Calculated properties

trigonal Cl₉Cs₃Fe₂ [P3̄m1] was studied in r2SCAN+U+rVV10, where its average iron spin moment with its induced spin polarisation included equals 5 μB.

Within DFT-r2SCAN, rhombohedral GaGdO₃ [R3̄c] is found to have an average gadolinium spin moment with its induced spin polarisation included of 7 μB.

Within DFT-r2SCAN, orthorhombic CoSiY₂ [Amm2] is found to have an average cobalt spin moment with its induced spin polarisation included of 0.87 μB.

Ag2FeScO4 [P-3m1] was studied in r2SCAN+U, where its average iron spin moment with its induced spin polarisation included equals 5 μB.

Within r2SCAN+rVV10, TlAgScCl6 [C2] is found to have an average silver spin moment with its induced spin polarisation included of 1 μB.

Within DFT-r2SCAN, monoclinic C₁₄H₁₄MnN₁₀ [P2₁/c] is found to have an average manganese spin moment with its induced spin polarisation included of 4.95 μB.

Within r2SCAN+rVV10, tetragonal Cl₅Cs₂OOs [I4mm] is found to have an average osmium spin moment with its induced spin polarisation included of 3 μB.

monoclinic F₈MoRa₂ [C2/m] was studied in r2SCAN+U, where its average molybdenum spin moment with its induced spin polarisation included equals 2 μB.

Within DFT-r2SCAN, tetragonal perovskite BiCoO₃ is found to have an average cobalt spin moment with its induced spin polarisation included of 3.76 μB.

rhombohedral C₂NiO₆Sr [R3̄] was studied in r2SCAN+U, where its average nickel spin moment with its induced spin polarisation included equals 2 μB.

monoclinic FeHfKS₃ [P2₁/m] was studied in DFT-r2SCAN, where its average iron spin moment with its induced spin polarisation included equals 3 μB.

triclinic As₂CoCu₂O₈ [P1̄] was studied in r2SCAN+U, where its average copper spin moment with its induced spin polarisation included equals 1 μB and its average cobalt spin moment with its induced spin polarisation included equals 3 μB.